DFT results

| compound | symmetry | case | theory | four-phonon scattering fraction for heat-carrying modes at 300 K from the Boltzmann transport equation with r2SCAN+U [%] | phonon mean free path at 50% cumulative lattice thermal conductivity at 300 K (BTE, r2SCAN+U) [nm] | enhancement of lattice thermal conductivity by isotopic purification at 300 K (r2SCAN+U) [%] |
|---|---|---|---|---|---|---|
| NiMgO$_2$ | R-3m | temperature: 300 | r2SCAN+U | 6.0 | 47.1 | 6.1 |